Calculated properties

Calculations on a Si vacancy in delta′-SrSiO₃ (Wyckoff site 4e at 0.16, 0.09, 0.41, growth conditions giving the lowest defect formation energy) with r2SCAN with HSE06 band edges yield an energy of formation for net charge -4 with the electron chemical potential at the VBM of 18.11 eV. Calculations on a N interstitial in Ca₄GeN₄ (P2₁/c) (at the chemical potential limit most favorable to the defect) with r2SCAN with HSE06 band edges yield an energy of formation for net charge +3 with the electron chemical potential at the VBM of 0.02 eV, an energy of formation for net charge +2 with the electron chemical potential at the VBM of 0.00 eV, an energy of formation for net charge +1 with the electron chemical potential at the VBM of 0.44 eV, an energy of formation for net charge 0 with the electron chemical potential at the VBM of 1.72 eV, an energy of formation for net charge -1 with the electron chemical potential at the VBM of 3.40 eV and an energy of formation for net charge -2 with the electron chemical potential at the VBM of 6.37 eV. Calculations on a Bi antisite on the Te site in Bi₂WO₄(TeO₃)₂ (C2/c) (at the chemical potential limit most favorable to the defect) with r2SCAN+rVV10 with HSE06 band edges yield an energy of formation for net charge -1 with the electron chemical potential at the VBM of 2.65 eV. With r2SCAN with HSE06 band edges, we obtain for interstitial H in Bi3Ga5O12 (Ia-3d) (in the growth that favours it most) an energy of formation for net charge +1 with the electron chemical potential at the VBM of -1.33 eV and an energy of formation for net charge -1 with the electron chemical potential at the VBM of 4.96 eV. With r2SCAN with HSE06 band edges, we obtain for a Se-on-O substitution in beta-Ga₂O₃ (C2/m) (4i site at (0.16, 0, 0.61), under the growth conditions most favorable for the defect) (remark: further charges may be stable) an energy of formation for net charge +4 with the electron chemical potential at the VBM of -3.38 eV, an energy of formation for net charge +3 with the electron chemical potential at the VBM of -2.00 eV and an energy of formation for net charge 0 with the electron chemical potential at the VBM of 2.21 eV. With r2SCAN with HSE06 band edges, we obtain for a N-on-O substitution in Sr₂GaTaO₆ (I4/m) (Wyckoff site 4e at 0, 0, 0.25, growth conditions giving the lowest defect formation energy) (remark: further charges may be stable) an energy of formation for net charge +1 with the electron chemical potential at the VBM of 1.05 eV, an energy of formation for net charge 0 with the electron chemical potential at the VBM of 2.46 eV and an energy of formation for net charge -1 with the electron chemical potential at the VBM of 4.26 eV. With r2SCAN with HSE06 band edges, we obtain for a Cl-on-O substitution in Sr₆ZrO₈ (Fm3̄m) (Wyckoff site 24e at 0.21, 0, 0, growth conditions giving the lowest defect formation energy) (remark: further charges may be stable) an energy of formation for net charge +1 with the electron chemical potential at the VBM of -3.22 eV and an energy of formation for net charge 0 with the electron chemical potential at the VBM of 1.57 eV. With r2SCAN with HSE06 band edges, we obtain for N on O's site in In7GeIrO8 (F-43m) (site 16e at 0.88 0.88 0.88, in the growth that favours it most) an energy of formation for net charge -1 with the electron chemical potential at the VBM of 2.59 eV. Calculations on a Li-on-Mg substitution in La₂MgNiO₆ (R3̄) (at the chemical potential limit most favorable to the defect) with r2SCAN with HSE06 band edges yield an energy of formation for net charge +1 with the electron chemical potential at the VBM of 1.11 eV, an energy of formation for net charge 0 with the electron chemical potential at the VBM of 1.45 eV and an energy of formation for net charge -1 with the electron chemical potential at the VBM of 1.81 eV. Calculations on a Cd vacancy in Mg₅CdS₆ (C2/m) (at the chemical potential limit most favorable to the defect) with r2SCAN with HSE06 band edges (remark: further charges may be stable) yield an energy of formation for net charge +4 with the electron chemical potential at the VBM of 0.66 eV, an energy of formation for net charge +2 with the electron chemical potential at the VBM of 0.84 eV, an energy of formation for net charge +1 with the electron chemical potential at the VBM of 1.94 eV, an energy of formation for net charge 0 with the electron chemical potential at the VBM of 2.21 eV and an energy of formation for net charge -2 with the electron chemical potential at the VBM of 3.18 eV. Calculations on a S vacancy in La₃ONS₂ (C2/m) (4i site at (0.37, 0, 0.52), under the growth conditions most favorable for the defect) with r2SCAN with HSE06 band edges (remark: further charges may be stable) yield an energy of formation for net charge +2 with the electron chemical potential at the VBM of -3.34 eV, an energy of formation for net charge +1 with the electron chemical potential at the VBM of -1.61 eV and an energy of formation for net charge 0 with the electron chemical potential at the VBM of 1.07 eV. Calculations on an O-on-N substitution in Mg₃WN₄ (Pmn2₁) (lattice site 2a (0 0.14 0.6), growth environment most favourable for its incorporation) with r2SCAN with HSE06 band edges yield an energy of formation for net charge +1 with the electron chemical potential at the VBM of -1.24 eV, an energy of formation for net charge 0 with the electron chemical potential at the VBM of 2.53 eV, an energy of formation for net charge -1 with the electron chemical potential at the VBM of 6.38 eV and an energy of formation for net charge -2 with the electron chemical potential at the VBM of 11.36 eV. With r2SCAN with HSE06 band edges, we obtain for a F-on-S substitution in HgZn₂S₃ (Fdd2) (16b site (0.02, 0.42, 0.62), under growth conditions most favorable to the defect) an energy of formation for net charge +1 with the electron chemical potential at the VBM of -0.44 eV, an energy of formation for net charge 0 with the electron chemical potential at the VBM of 1.45 eV and an energy of formation for net charge -1 with the electron chemical potential at the VBM of 2.57 eV. Calculations on an Al-on-Ge substitution in BeZnGe₂As₄ (I4̄2m) (at the chemical potential limit most favorable to the defect) with r2SCAN with HSE06 band edges yield an energy of formation for net charge 0 with the electron chemical potential at the VBM of 0.40 eV and an energy of formation for net charge -1 with the electron chemical potential at the VBM of 0.42 eV. With r2SCAN with HSE06 band edges, we obtain for a F-on-O substitution in LaBiO₄ (C2/c) (8f position, fractional coordinates 0.16, 0.29, 0.66, with the compound's decomposition products as reservoirs) (remark: further charges may be stable) an energy of formation for net charge +1 with the electron chemical potential at the VBM of -1.34 eV and an energy of formation for net charge -1 with the electron chemical potential at the VBM of 2.61 eV. With r2SCAN with HSE06 band edges, we obtain for a Mg-on-Al substitution in AlN (P4₂/mnm) (at the chemical potential limit most favorable to the defect) (remark: further charges may be stable) an energy of formation for net charge 0 with the electron chemical potential at the VBM of 2.16 eV and an energy of formation for net charge -1 with the electron chemical potential at the VBM of 3.29 eV. Calculations on Te vacancy in WMo2Te2Se4 (P3m1) (site 1a at 0 0 0.58, in the growth that favours it most) with r2SCAN+rVV10 with HSE06 band edges (remark: further charges may be stable) yield an energy of formation for net charge +1 with the electron chemical potential at the VBM of 1.63 eV and an energy of formation for net charge 0 with the electron chemical potential at the VBM of 1.48 eV. Calculations on interstitial H in Hg3ZnS4 (P-43m) (in the growth that favours it most) with r2SCAN+rVV10 with HSE06 band edges yield an energy of formation for net charge +1 with the electron chemical potential at the VBM of 0.14 eV and an energy of formation for net charge 0 with the electron chemical potential at the VBM of 1.18 eV. Calculations on a N-on-Se substitution in ordered ZnTe₀.₅Se₀.₅ (R3m) (at the chemical potential limit most favorable to the defect) with r2SCAN+rVV10 with HSE06 band edges yield an energy of formation for net charge 0 with the electron chemical potential at the VBM of 2.32 eV and an energy of formation for net charge -1 with the electron chemical potential at the VBM of 2.38 eV. With r2SCAN with HSE06 band edges, we obtain for H in an interstitial position in MgZn₂Se₃ (Cc) (at the chemical potential limit most favorable to the defect) an energy of formation for net charge +1 with the electron chemical potential at the VBM of 0.61 eV and an energy of formation for net charge -1 with the electron chemical potential at the VBM of 3.81 eV. With r2SCAN with HSE06 band edges, we obtain for an O interstitial in Bi₃Al₅O₁₂ (Ia3̄d) (at the chemical potential limit most favorable to the defect) an energy of formation for net charge 0 with the electron chemical potential at the VBM of 3.08 eV and an energy of formation for net charge -2 with the electron chemical potential at the VBM of 5.83 eV. Calculations on Ca vacancy in Ba2CaBi2 (Cmc21) (in the growth that favours it most) with r2SCAN+rVV10 with HSE06 band edges yield an energy of formation for net charge -1 with the electron chemical potential at the VBM of 2.64 eV and an energy of formation for net charge -2 with the electron chemical potential at the VBM of 3.16 eV. With r2SCAN+rVV10 with HSE06 band edges, we obtain for a Rb antisite on the Tl site in Rb₃Tl₂I₅ (C2/m) (at the chemical potential limit most favorable to the defect) an energy of formation for net charge 0 with the electron chemical potential at the VBM of 0.00 eV. With r2SCAN with HSE06 band edges, we obtain for Zn vacancy in Zn3SeS2 (Cc) (site 4a at 0.02 0.24 0.5, in the growth that favours it most) an energy of formation for net charge +2 with the electron chemical potential at the VBM of 1.77 eV, an energy of formation for net charge +1 with the electron chemical potential at the VBM of 2.98 eV, an energy of formation for net charge 0 with the electron chemical potential at the VBM of 2.71 eV, an energy of formation for net charge -1 with the electron chemical potential at the VBM of 3.02 eV and an energy of formation for net charge -2 with the electron chemical potential at the VBM of 4.21 eV. Calculations on an As antisite on the Ga site in ordered GaSb₀.₁₂₅As₀.₈₇₅ (F4̄3m) (Wyckoff site 16e at 0.13, 0.13, 0.13, growth conditions giving the lowest defect formation energy) with r2SCAN with HSE06 band edges (remark: further charges may be stable) yield an energy of formation for net charge +2 with the electron chemical potential at the VBM of 1.30 eV, an energy of formation for net charge +1 with the electron chemical potential at the VBM of 1.49 eV and an energy of formation for net charge 0 with the electron chemical potential at the VBM of 2.05 eV. With r2SCAN with HSE06 band edges, we obtain for an O vacancy in Y₃BiO₃ (C2/m) (4i site at (0.34, 0, 0.99), under the growth conditions most favorable for the defect) (remark: further charges may be stable) an energy of formation for net charge 0 with the electron chemical potential at the VBM of 0.27 eV, an energy of formation for net charge -1 with the electron chemical potential at the VBM of 0.56 eV and an energy of formation for net charge -2 with the electron chemical potential at the VBM of 1.00 eV. With r2SCAN with HSE06 band edges, we obtain for a S vacancy in sulvanite Cu₃VS₄ (at the chemical potential limit most favorable to the defect) (remark: further charges may be stable) an energy of formation for net charge +1 with the electron chemical potential at the VBM of 1.70 eV and an energy of formation for net charge 0 with the electron chemical potential at the VBM of 2.62 eV. With r2SCAN+rVV10 with HSE06 band edges, we obtain for a F-on-Te substitution in CuGaTeSe (Cc) (at the chemical potential limit most favorable to the defect) an energy of formation for net charge +1 with the electron chemical potential at the VBM of 1.43 eV, an energy of formation for net charge 0 with the electron chemical potential at the VBM of 2.34 eV and an energy of formation for net charge -1 with the electron chemical potential at the VBM of 2.81 eV. Calculations on a K-on-Ba substitution in NaBa₃TaO₆ (R3̄c) (at the chemical potential limit most favorable to the defect) with r2SCAN with HSE06 band edges yield an energy of formation for net charge +1 with the electron chemical potential at the VBM of 0.48 eV and an energy of formation for net charge -1 with the electron chemical potential at the VBM of 1.87 eV. Calculations on N on Pb's site in Ca2Pb (Pnma) (in the growth that favours it most) with r2SCAN with HSE06 band edges yield an energy of formation for net charge +1 with the electron chemical potential at the VBM of 1.63 eV. Calculations on a Mg vacancy in MgPdPt₂O₆ (Cmmm) (in equilibrium with the host's decomposition products) with r2SCAN with HSE06 band edges (remark: further charges may be stable) yield an energy of formation for net charge -2 with the electron chemical potential at the VBM of 4.66 eV. With r2SCAN with HSE06 band edges, we obtain for a Zr-on-La substitution in La₃Mo₄O₁₆F (P1̄) (2i site at (0.22, 0.72, 0.38), under the growth conditions most favorable for the defect) (remark: further charges may be stable) an energy of formation for net charge +1 with the electron chemical potential at the VBM of -2.20 eV, an energy of formation for net charge 0 with the electron chemical potential at the VBM of 1.59 eV and an energy of formation for net charge -1 with the electron chemical potential at the VBM of 7.56 eV.